Simulation summary

crystal  space group  method  result
Co₃Li₄Ni₅O₁₆  Cm  r2SCAN+U  μ_0M 0.046 T
AsKO₅Pu  C2/c  r2SCAN+U  μ_0M 0.36 T
FeF₃·9H₂O  R3  r2SCAN+U+rVV10  μ_0M 0.21 T
Cs3La3PuO8  R-3m  r²SCAN  μ_0M 0.14 T
MnNi14Pt  Amm2  r²SCAN  μ_0M 0.93 T; electron spin polarisation at ε_F -71 %
Cl₆Cs₂Cu₂Na  C2/m  r2SCAN+rVV10  μ_0M 0.038 T; electron spin polarisation at ε_F -100 %
Pu3Cl7F  Cm  r2SCAN+rVV10  μ_0M 0.58 T; electron spin polarisation at ε_F 100 %
ZnV4S8  F-43m  r²SCAN  μ_0M 0.30 T